Simulation summary

We ran mBEEF on Mg3ZnSe4 (R-3m, rhombohedral) (external pressure of 5 GPa) and found that its volume is 18.7 Å³/atom.
When TbBiSe3 (R3m) is calculated with a model fitted to full electron-phonon transport (PBEsol, on bands fitted to HSE06's), the best power factor with electrons, as a mean over directions, by a model fitted to full matrix elements is 4.2 μW/(cm K²).
When ZrSi2 on Si(110), with segregated B is calculated with DFT (r2SCAN), the interface energy is 1.27 J/m².
When SrInO6I (P312) is calculated with DFT-PBEsol, the electron effective mass is 0.48 m_e.
When a (110) thin film of TiNbVIr (t ≈ 13 Å, outermost Ir atoms replaced with Ru) is calculated with DFT (r2SCAN), the density of states within about 0.2 eV of the Fermi level is 0.865 states/eV per atom.
When the Pt2SiS2(011) surface (Pbcn, orthorhombic) is calculated with DFT (r2SCAN), the surface energy is 0.82 J/m2.
We ran DFT (r2SCAN) on Mg2AlO2(BO3) (Pbam) and found that its calculated band gap is 6.24 eV.
When CsCoMnCl6 (C2) is calculated with r2SCAN+U+rVV10, the electrons per atom (filled shells, Cl 3p) is 5.6 and the band centre from the valence band top (filled shells, Cl 3p) is -2.15 eV.
When a neutral Vac_{In} center (site 1 of 2) in CsLaIn2Br6 (R3, rhombohedral) (30 atoms per supercell) is calculated with DFT (r2SCAN) (remark: doubtful), the net spin moment of the cell is 1 μB.
We ran r2SCAN+U on AlCrF6 (R-3) (at 600 K) and found that its lattice thermal conductivity within one 100 nm grain (a) is 5.5 W/(m K), its lattice thermal conductivity within one 100 nm grain (b) is 5.5 W/(m K) and its lattice thermal conductivity within one 100 nm grain (c) is 7.8 W/(m K).
When Sc2SnTe4 (C2/m) (at 300 K) is calculated with r2SCAN+rVV10, the lattice thermal conductivity within one 100 nm grain (a) is 0.82 W/(m K), the lattice thermal conductivity within one 100 nm grain (b) is 1.4 W/(m K) and the lattice thermal conductivity within one 100 nm grain (c) is 0.90 W/(m K).
We ran DFT (r2SCAN) on Zr2Co (I4/mcm, tetragonal) and found that its shear modulus is 29 GPa and its Young's modulus is 81 GPa.
We ran DFT (r2SCAN) on NaLi2CuS2 (Ibam, orthorhombic) and found that its field gradient Vzz (Na) is -0.108 ×10²¹ V/m², its field gradient's asymmetry (Na) is 0.16, its quadrupole coupling size (Na) is 0.273 MHz, its highest NQR line (Na) is 0.137 MHz, its field gradient Vzz (Li) is -0.112 ×10²¹ V/m² and its field gradient's asymmetry (Li) is 0.04.
We ran DFT (r2SCAN) on Ce2GaAl5 (Amm2) and found that its volume is 21.1 Å³/atom.
We ran DFT (r2SCAN) on GdVO4 (I41/a, tetragonal) and found that its mean spins with what they induce (Gd) is 7 μB.
We ran mBEEF on CrWNi10 (Cm) (remark: doubtful) and found that its magnetic moment is 0.56 μB/atom.